First-principles data

[ensemble Monte Carlo (on r2SCAN's valleys corrected by HSE06)] Zn₂SiS₄ (I4̄), bands: hse06, direction: fastest, kelvin: 300, field: 100, length: 50: Monte Carlo electron mobility along the field = 240 cm²/Vs